Calculated properties

PtOF2 [Pca21]; r2SCAN (remark: signs depend on the cell's orientation); nonlinear optical coefficient d31: -26.4 pm/V; nonlinear optical coefficient d33: -5.78 pm/V; nonlinear optical coefficient d32: 5.46 pm/V
C8H20BNaO4 [P2_12_12, orthorhombic]; r2SCAN (remark: signs depend on the cell's orientation); nonlinear optical coefficient d14: -0.26 pm/V